Calculated properties

* HfTi₂Fe₃Ir₃Ga₃ (Imm2): r²SCAN unit cell volume 327.6 Å³, number of formula units Z 2
* Co₂Pt₇ (Fmmm): MACE-MPA-0 (machine-learned potential) unit cell volume (Z = 4) 532.6 Å³
* cubic MnTi₂O₄: r²SCAN volume of the unit cell 625.5 Å³, number of atoms in the cell 56, volume per atom 11.17 Å³
* KPt₂Hg₄ (P4/mmm): r²SCAN conventional cell volume (Z = 1) 171.9 Å³, volume per atom 24.56 Å³
* HfTa₂Te₆ (C2/m): r²SCAN+D3(BJ) unit cell volume (18 atoms) 504.1 Å³
* KNaSb₂S₄ (C2): r²SCAN unit cell volume 436.2 Å³, number of formula units Z 2
* Pt2SeS3 (P-3m1): r²SCAN+D3(BJ) cell volume 231.4 Å³, number of formula units Z 2
* ZrTiWTe₆ (P312): DFT-LDA unit-cell volume (9 atoms) 224.0 Å³, volume per atom 24.89 Å³
* Sn₂GeS₃ (P-3m1): PET-MAD-S 1.6 (machine-learned potential) unit cell volume (6 atoms) 138.4 Å³
* BeAl₂C₂ (P-3m1): GGA-PBEsol volume of the conventional unit cell (5 atoms) 49.10 Å³
* Li₃ZnSc₈Ni₄ (I4/mmm): GGA-PBEsol volume of the conventional unit cell 558.1 Å³, number of atoms in the cell 32, volume per atom 17.44 Å³
* La2ZnSiO6 (R-3): PBE0 unit cell volume (hexagonal axes, Z = 3) 336.3 Å³, volume per atom 11.21 Å³
* Mg₂Co (I4/mcm): r²SCAN volume of the conventional unit cell (12 atoms) 206.6 Å³
* Gd₅Ru₃Ga₂ (I2₁3): PBE+U unit cell volume (Z = 4) 914.8 Å³
* FeAs (P4/nmm): r²SCAN unit-cell volume 84.20 Å³, number of atoms in the cell 4
* Ga₃PAs₂ (P3m1): PBEsol+D3(BJ) cell volume V (Z = 1) 129.9 Å³